PET-OMat-S (machine-learned potential) run on Al3PtCoRu in P4mm, No. 99 finished: unit cell volume (Z = 1) = 79.77 Å³, volume per atom = 13.30 Å³
SOGGA run on LiRuSi2O6 in R3 finished: unit cell volume (hexagonal axes, 30 atoms) = 253.3 Å³, volume per atom = 8.444 Å³
r²SCAN+rVV10 run on LiAlI4 (lithium tetraiodoaluminate) in I-4, No. 82 finished: unit cell volume = 459.7 Å³, number of atoms in the cell = 12
r²SCANh run on Sm3SbO7 in Amm2, No. 38 finished: unit cell volume (Z = 4) = 608.5 Å³
r2SCAN meta-GGA run on AuY4CSb in Cmcm, No. 63 finished: unit cell volume = 696.4 Å³, number of atoms in the cell = 28
r2SCAN meta-GGA run on Be4Ca3Si4 in I4/mmm, No. 139 finished: unit cell volume = 368.5 Å³, number of formula units Z = 2
SevenNet-l3i5 (machine-learned potential) run on Sm2SbO2 in I4/mmm finished: unit cell volume = 213.0 Å³, number of atoms in the cell = 10
MACE-MPA-0 (machine-learned potential) run on MgSnN2 (magnesium tin nitride) in R3m, No. 160 finished: unit cell volume (hexagonal axes) = 175.4 Å³, number of atoms in the cell = 12